DFT results

With r²SCAN+rVV10, we obtain for trigonal Ba2CaSe3 (P-3m1) (300 K) a 50% thermal conductivity accumulation frequency of 54 1/cm and a 90% thermal conductivity accumulation frequency of 106 1/cm.
Calculations on trigonal Nb6C5 (P3_112) with DFT (r2SCAN) yield an elastic stiffness constant C11 of 458 GPa, an elastic stiffness constant C12 of 129 GPa, an elastic stiffness constant C13 of 151 GPa, an elastic stiffness constant C33 of 466 GPa, an elastic stiffness constant C44 of 188 GPa and an elastic stiffness constant C15 of 23.6 GPa.
Calculations on tetragonal Ba7TiW8O32 (I-4) with B3LYP yield a theoretical density of 6.14 g/cm³ and a signed distance to the hull of all other phases (positive above) of 61 meV per atom.
Calculations on BaMgSe2 (Cmcm) with r²SCAN+rVV10 (remark: elastically unstable) yield an elastic stiffness constant C11 of 93.4 GPa, an elastic stiffness constant C12 of 39.5 GPa, an elastic stiffness constant C13 of 21.6 GPa, an elastic stiffness constant C22 of 80.2 GPa, an elastic stiffness constant C23 of 24.4 GPa and an elastic stiffness constant C33 of 62.7 GPa.
Calculations on monoclinic Tl3MoF7 (Cm) with hybrid DFT (HSE06) yield a maximum absolute local magnetic moment on Mo (atomic-sphere integration) of 1.16 μ_B.
Calculations on Al3P2As (I-4m2) (+1.5% biaxial strain in the (001) plane) with DFT-PBEsol (remark: without LO-TO splitting) yield a highest-frequency Γ mode without LO–TO splitting of 425 1/cm.
Calculations on monoclinic La2Ni3Zn2 (C2/m) with DFT (r2SCAN) yield a plasma frequency ωp of 3.29 eV, an RMS Fermi velocity of 3.59 ×10⁵ m/s, a ρ0 × λ of 17.3 ×10⁻¹⁶ Ω m², a minimum plasma frequency of 2.78 eV, a largest intraband plasma frequency of 3.73 eV and a resistivity × MFP along the best axis of 13.5 ×10⁻¹⁶ Ω m².
With r²SCAN+U, we obtain for NaTlUBr6 (P-31c) a U spin moment magnitude (with SOC) of 1.85 μ_B and a total spin moment (SOC included) of 1.90 μB per formula unit.
Calculations on orthorhombic ZrSnO4 (Cmmm) with DFT (r2SCAN) yield a modulus of elasticity in shear of 98 GPa and an elastic modulus of 254 GPa.
With rVV10, we obtain for a 2D form of monoclinic SbS2 (C2/m) (N = 2 layers) an energy of cleavage of 0.51 J/m².
With hybrid DFT (HSE06), we obtain for KTeOF3 (P21) a theoretical lowest direct bandgap of 6.01 eV, a theoretical energy gap including spin-orbit interaction of 5.88 eV and a theoretical Eg^dir (with SOC) of 5.96 eV.
Calculations on V6RuRh (Cmmm) with DFT (r2SCAN) yield a Vzz at the Ru nucleus of 10.2 ×10²¹ V/m², an asymmetry parameter of the electric field gradient at Ru of 0.04, an absolute value of eQV_zz/h at the ruthenium nucleus of 114 MHz, a frequency of the uppermost Ru NQR line of 34.2 MHz, a Vzz at the Rh nucleus of 7.32 ×10²¹ V/m² and an asymmetry parameter of the electric field gradient at Rh of 0.11.
With DFT (r2SCAN), we obtain for CuAmOS (P4/nmm) a CIELAB lightness L* of 55, a redness (a*) of -1, a b* of -7 and a chroma (C*ab) of 7.
Calculations on a-(La2O3)0.449(HfO2)0.551 with r²SCAN+rVV10 (remark: a learned potential made the glass) yield an isochoric specific heat capacity from harmonic phonons at 500 K of 0.343 J/g·K and an isochoric specific heat capacity from harmonic phonons at 600 K of 0.351 J/g·K.
Calculations on trigonal Ca10(AsO4)6Se (P-3) with DFT (r2SCAN) yield an elastic stiffness constant C15 of 0.7 GPa.
With r²SCAN+U, we obtain for SrFe4O8 (P-1) a Fe 3d orbital occupancy per atom of 5.6, a normalized first moment of the occupied Fe 3d projected density of states about the VBM of -6.15 eV, an O 2p orbital occupancy per atom of 5.1 and a normalized first moment of the occupied O 2p projected density of states about the VBM of -3.24 eV.
Calculations on chromium incorporated on the magnesium sublattice (Cr_Mg) in orthorhombic ordered MgSe0.75S0.25 (Pmn2_1) (lattice site 2a (0 0.15 0), growth environment most favourable for its incorporation) with r²SCAN+rVV10 with HSE06 band edges yield a charge-state +2 formation energy (EF at the VB maximum) of -0.79 eV, a charge-state +1 formation energy (EF at the VB maximum) of -0.44 eV, a charge-state 0 formation energy (EF at the VB maximum) of 0.94 eV and a charge-state -1 formation energy (EF at the VB maximum) of 3.90 eV.
Calculations on Sc2FeCoGa4 (Pm) with DFT (r2SCAN) yield a net magnetic moment μ of 0.00 μB per atom.
With DFT (r2SCAN), we obtain for CaAg2GeSi (I4mm) an elastic stiffness constant C11 of 132 GPa, an elastic stiffness constant C12 of 36.4 GPa, an elastic stiffness constant C13 of 59.2 GPa, an elastic stiffness constant C33 of 141 GPa, an elastic stiffness constant C44 of 41.8 GPa and an elastic stiffness constant C66 of 29.3 GPa.
Calculations on orthorhombic Ba2ScP2 (Ibam) with r²SCAN+rVV10 yield an E_f of -1.29 eV per atom.
With hybrid DFT (HSE06), we obtain for copper incorporated on the palladium sublattice (Cu_Pd) in orthorhombic palladium monosilicide (1 in every 16 substituted) (remark: doubtful: it includes the strain energy of another functional's geometry) an energy of substitution of 1.72 eV.
Calculations on orthorhombic TiVB3 (Cmcm) with DFT (r2SCAN) yield a volume of 8.7 Å³ per atom.
Calculations on K7LiNi4O8 (P1) (temperature: 300) with Boltzmann equation in PET-OMat, on a structure that the potential relaxed and DFT didn't yield an average phonon linewidth as a percentage of frequency at 300 K from a BTE calculation with a machine learning potential (MLP) of 23.13 %.
With DFT (r2SCAN), we obtain for orthorhombic SrNiIn3 (Pnma) an average partial charge on strontium by Bader partitioning of 1.31 e, an average partial charge on nickel by Bader partitioning of -0.63 e and an average partial charge on indium by Bader partitioning of -0.23 e.